First-principles data

Task: estimate the r2SCAN+SOC result for MnCrTi (Imma).
Answer: spin-only saturation magnetization μ₀M_s 0.25 T

Task: estimate the r2SCAN+SOC result for Ni6Fe2Ge (C2/m).
Answer: spin-only saturation magnetization μ₀M_s 1.11 T

Task: estimate the r2SCAN+SOC result for Ir2RhCo3 (P2_1/m).
Answer: spin-only saturation magnetization μ₀M_s 1.22 T

Q: What does r2SCAN+SOC give for ZnRu6V5 (Cmmm)?
A: The spin-only saturation magnetization μ₀M_s is 0.16 T.

Task: estimate the r2SCAN+SOC result for Fe3CrB2 (Fmm2).
Answer: spin-only saturation magnetization μ₀M_s 1.54 T

Task: estimate the r2SCAN+SOC result for SnPtNi4 (P6/mmm).
Answer: spin-only saturation magnetization μ₀M_s 0.31 T

Task: estimate the r2SCAN+SOC result for Ga3Fe2Ti3 (P-62m).
Answer: spin-only saturation magnetization μ₀M_s 0.18 T

Task: estimate the r2SCAN+SOC result for TlV(SO4)2 (R-3).
Answer: spin-only saturation magnetization μ₀M_s 0.14 T

Q: What does r2SCAN+SOC give for AlFe6B2 (Immm)?
A: The spin-only saturation magnetization μ₀M_s is 1.77 T.

Q: What does r2SCAN+SOC give for Co2CrTi3 (Cmmm)?
A: The spin-only saturation magnetization μ₀M_s is 0.31 T.

Task: estimate the r2SCAN+SOC result for orthorhombic MnFeP (Pnma).
Answer: spin-only saturation magnetization μ₀M_s 1.34 T

Task: estimate the r2SCAN+SOC result for Pt4Pd4Mn (I4/mmm).
Answer: spin-only saturation magnetization μ₀M_s 0.55 T